Simulation summary

Within r²SCAN+rVV10, RbAg₂TaS₄ [#40] is found to have an energy above hull (E_hull) of 13 meV per atom, an atomisation energy per atom of 4.35 eV/atom, a calculated density of 4.67 g/cm^3 and a SOC-corrected formation energy of -0.868 eV/atom.
Within r2SCAN, CuHgPO₄ [#12] is found to have an energy above hull (E_hull) of 21 meV per atom, an atomisation energy per atom of 4.24 eV/atom, a calculated density of 6.18 g/cm^3 and a SOC-corrected formation energy of -1.503 eV/atom.
manganese metavanadate [#162] was studied in r²SCAN+U, where its energy above hull (E_hull) equals 75 meV per atom and its calculated density equals 4.56 g/cm^3.
Within r²SCAN+rVV10, C9H7NO [P21/c] is found to have an energy above hull (E_hull) of 247 meV per atom, an atomisation energy per atom of 5.24 eV/atom and a calculated density of 1.39 g/cm^3.
Within r²SCAN+rVV10, MnP₂S₆ [#5] is found to have an energy above hull (E_hull) of 40 meV per atom, an atomisation energy per atom of 3.64 eV/atom and a calculated density of 2.73 g/cm^3.
Al(SO₄)(OH) [#15] was studied in r2SCAN, where its energy above hull (E_hull) equals 0.0 meV per atom, its atomisation energy per atom equals 4.88 eV/atom and its calculated density equals 3.03 g/cm^3.
Within r2SCAN, NdBi₂O₄Br [#123] (remark: 4f levels left out) is found to have an energy above hull (E_hull) of 0.0 meV per atom, a calculated density of 8.06 g/cm^3 and a SOC-corrected formation energy of -2.020 eV/atom.
Within r²SCAN+U, ZnCoFe4O8 [R3m] is found to have an energy above hull (E_hull) of 24 meV per atom and a calculated density of 5.27 g/cm^3.
Within r²SCAN+rVV10, RbPdPSe₄ [#140] is found to have an energy above hull (E_hull) of 15 meV per atom, an atomisation energy per atom of 3.38 eV/atom and a calculated density of 4.00 g/cm^3.
C₆H₁₈O₆P₃RuS₆ [#15] was studied in r²SCAN+rVV10, where its energy above hull (E_hull) equals 155 meV per atom, its atomisation energy per atom equals 4.06 eV/atom and its calculated density equals 2.00 g/cm^3.
Within r2SCAN, ZnIrNbO₆ [#102] is found to have an energy above hull (E_hull) of 80 meV per atom, an atomisation energy per atom of 5.32 eV/atom, a calculated density of 7.40 g/cm^3, a SOC-corrected formation energy of -1.769 eV/atom and an E_coh with spin-orbit coupling of 5.24 eV/atom.
Within r²SCAN+rVV10, RbNaSr₂Br₆ [#146] is found to have an energy above hull (E_hull) of 72 meV per atom, an atomisation energy per atom of 3.64 eV/atom and a calculated density of 3.46 g/cm^3.
Mg3ZnS4 [P-43m] was studied in r2SCAN, where its energy above hull (E_hull) equals 35 meV per atom, its atomisation energy per atom equals 3.77 eV/atom and its calculated density equals 2.53 g/cm^3.
Within r²SCAN+rVV10, C₃H₅N₇O₂ [#9] is found to have an energy above hull (E_hull) of 392 meV per atom, an atomisation energy per atom of 4.42 eV/atom and a calculated density of 1.80 g/cm^3.
Within r²SCAN+rVV10, BaCaMgSb₂ [#36] is found to have an energy above hull (E_hull) of 0.0 meV per atom, an atomisation energy per atom of 3.53 eV/atom, a calculated density of 4.47 g/cm^3 and a SOC-corrected formation energy of -1.166 eV/atom.
Within r²SCAN+U, ZnCrP₂O₇ [#14] is found to have an energy above hull (E_hull) of 40 meV per atom and a calculated density of 3.82 g/cm^3.